Calculated properties

[HSE06 hybrid DFT] amorphous InGaZnO4, Ir on Ga's site (remark: this method missed its lab check; a learned potential made the glass; often inside a band): spread (1σ) across sites of the vertical defect level above Ev for charge +1 to 0 = 0.07 eV
[HSE06 hybrid DFT] cubic Ba2FeSnO6 (Fm-3m): calculated bandgap Eg for a single spin orientation = 3.06 eV
[r2SCAN meta-GGA] monoclinic Nb6CP2 (C2/m): elastic constant C44 = 127 GPa, elastic constant C55 = 124 GPa, elastic constant C66 = 147 GPa, elastic constant C15 = -3.2 GPa, elastic constant C25 = 9.9 GPa, elastic constant C35 = -7.3 GPa
[r2SCAN meta-GGA] LaNi3Ir2 (Cmmm), 193Ir Mössbauer spectrum: δIS (Ir, rel. to Ir metal) = 1.49 mm/s
[r2SCAN+U] orthorhombic CuNi3O6 (Cmmm): average Cu Bader charge = 1.27 e, average Ni Bader charge = 1.41 e, average O Bader charge = -0.92 e
[r2SCAN meta-GGA] orthorhombic LiWMoAl2B2 (Cmcm): magnetic moment per atom = 0.00 Bohr magnetons per atom
[SCAN] monoclinic Li5SbO5 (C2/m), on the lattice of Li5BiO5: calculated band-gap energy = 3.41 eV
[PET-OMAD-S (machine-learned potential)] hexagonal CoCN2 (P63/mmc): lowest optical phonon frequency at Γ (imaginary shown as negative) = 83.07 cm^-1
[r2SCAN meta-GGA] orthorhombic HfAu4Ga (Cmmm): Fermi-level density of states = 0.22 per eV per atom
[DFT (PBEsol)] rhombohedral Al7P2As3Bi2 (R3m): electronic DOS in a window of about ±0.4 eV centered on the Fermi energy = 0.095 states/eV per atom
[HSE06 hybrid DFT] triclinic K6Fe3Br14 (P1): size of the largest magnetic moment inside any iron atomic sphere = 4.09 μB, size of the largest magnetic moment inside any bromine atomic sphere = 0.14 μB
[r2SCAN+U] AgCoF3 (P-1): Co magnetic moment = 2.63 μB
[r2SCAN+DMFT at 600 K with a fixed double counting] hexagonal Ti6ZnSn (P-6m2), double counting: fixed, bands: r2scan, kelvin: 600: smaller of the magnetic-ion shares of the valence and conduction band edge states in DMFT, taken as 0 when no gap exists or a wide band sets it = 0.00 %
[r2SCAN meta-GGA] hexagonal SnTaS2 (P-6m2): sulfur electric field gradient (Vzz) = 2.03 ×10²¹ V/m², η of the EFG at S = 0.00, unsigned quadrupole coupling constant (QCC) of S = 3.41 MHz, S NQR frequency ν_NQR (highest line) = 1.71 MHz
[r2SCAN meta-GGA] cubic BaZrO3, (210) surface, BaO termination above ZrO2, from the bulk band edges: surface electron affinity = 0.80 eV
[r2SCAN meta-GGA] hexagonal Hf6CrGa2 (P-62m): unsigned quadrupole coupling constant (QCC) of Ga = 37.9 MHz, Ga NQR frequency ν_NQR (highest line) = 18.9 MHz
[DFT (PBEsol)] orthorhombic AgAuSn8 (C222), +1% biaxial strain in the (100) plane (remark: doubtful): strain-induced change in total energy = 1.375 meV atom⁻¹
[r2SCAN meta-GGA] Ba6PdAu2 (Pnnm): bare plasma frequency ωpl = 1.69 eV, rms band velocity at the Fermi level = 2.81 ×10⁵ m/s, bulk resistivity × electron mean free path = 51.9 ×10⁻¹⁶ Ω m², lowest Drude plasma frequency = 1.48 eV, maximum plasma energy ħω_p = 1.84 eV, best-axis ρλ = 45.1 ×10⁻¹⁶ Ω m²
[r2SCAN meta-GGA] monoclinic RbLuP2O7 (P21/c): energy above the convex hull = 0.0 meV atom⁻¹, cohesive energy = 5.79 eV atom⁻¹, ρ_calc = 4.17 g/cc
[r2SCAN meta-GGA] monoclinic Sc3Zr2Ni2 (C2/m): occupation n_3d per Sc atom = 1.9, Sc 3d-band center vs. EF (occupied states) = -1.52 eV, occupation n_4d per Zr atom = 3.2, Zr 4d-band center vs. EF (occupied states) = -1.51 eV, occupation n_3d per Ni atom = 8.8, Ni 3d-band center vs. EF (occupied states) = -2.38 eV
[r2SCAN + spin-orbit coupling] AgCuS (Cmcm), holes (remark: The undoped crystal's own electrons and holes change the coefficient by 10 μV/K or more up to 10¹⁹ per cm³ at 600 K and up to 10²⁰ at 900 K, and the second set's often at heavier doping and lower temperature too. Those values, of which some even have their sign reversed, hang on the gap, and on giving electrons and holes the same relaxation time. r2SCAN usually makes a gap too narrow. HSE06 gives these bands a gap of 1.04 eV): absolute Seebeck coefficient S(T = 600 K) at doping level N = 1e+19 cm⁻³ = 337 μV/K, absolute Seebeck coefficient S(T = 600 K) at doping level N = 1e+20 cm⁻³ = 183 μV/K, absolute Seebeck coefficient S(T = 600 K) at doping level N = 1e+21 cm⁻³ = 88 μV/K
[r2SCAN+U] monoclinic GdVO3 (Pc): energy above the convex hull = 196 meV atom⁻¹, ρ_calc = 7.09 g/cc; vs measured: GdVO3 (perovskite, Pnma): density 7.41 g/cm³ (from unit-cell volume)
[r2SCAN+rVV10] rhombohedral La8AsSe4S3 (R-3m): elastic shear modulus = 41.1 GPa, elastic modulus = 105 GPa, negative ratio of transverse to axial strain = 0.28, ρ_calc = 6.09 g/cc, bulk modulus under hydrostatic loading = 78.2 GPa, universal anisotropy = 2.1
[r2SCAN meta-GGA] tetragonal Cs4AuSe (I41/amd): Fermi-level density of states g(EF) in the presence of SOC = 0.47 per eV per atom